Simulation summary

Within r²SCAN with HSE06 band edges, a Ti5Si3/GaAs(100) stack (remark: this method failed a lab check: a barrier's change between two contacts on one III–V crystal; this method failed a lab check: a barrier's change between two nitrides or other such compounds on Si or Ge) is found to have an n-type SBH of 0.75 eV and a p-type SBH of 0.48 eV.

Within r²SCAN+rVV10 with HSE06 band edges, a WC(10-10) contact to ScTaO4(110), lattice match 2 (remark: this method failed a lab check: a barrier's change between two metals on one substrate) is found to have an n-type SBH of 2.64 eV and a p-type SBH of 3.16 eV.

a NbAl3/AlAs(001) stack was studied in r²SCAN with HSE06 band edges (remark: this method failed its lab check), where its n-type SBH equals 0.36 eV and its p-type SBH equals 1.63 eV.

Fm-3m NdSb(100) on Pmc21 AlInN2(010) [wurtzite (10-10)] was studied in r²SCAN+rVV10 with HSE06 band edges (remark: this method failed a lab check: a barrier's change between two metals on one substrate; 4f levels left out), where its n-type SBH equals 0.67 eV and its p-type SBH equals 1.85 eV.

Within r²SCAN with HSE06 band edges, ScGa2 on AlGaN2(000-1) (remark: this method failed its lab check) is found to have an n-type SBH of 1.38 eV and a p-type SBH of 2.81 eV.

a tetragonal YSi2(001) contact to LiCl(100) was studied in r²SCAN+rVV10 with HSE06 band edges (remark: this method failed a lab check: a barrier's change between two metals on one substrate), where its n-type SBH equals 3.72 eV and its p-type SBH equals 4.17 eV.

a LaTe(100) contact to MgPSe3(0001) was studied in r²SCAN+rVV10 with HSE06 band edges (remark: this method failed a lab check: a barrier's change between two metals on one substrate), where its n-type SBH equals 0.75 eV and its p-type SBH equals 2.26 eV.

a Hf4CuSi4/F-terminated diamond(110) stack was studied in r²SCAN with HSE06 band edges (remark: this method failed its lab check), where its n-type SBH equals 0.32 eV and its p-type SBH equals 4.98 eV.